[r²SCAN+U, from the elastic constants] ReNiBi2AcO9 (P21): vL (polycrystal) = 3.92 km s⁻¹, vt (polycrystal) = 2.31 km s⁻¹, elastic Debye temperature = 315 K
[r²SCAN, from the elastic constants] MoBO4 (I41/amd): vL (polycrystal) = 9.06 km s⁻¹, vt (polycrystal) = 5.00 km s⁻¹, elastic Debye temperature = 778 K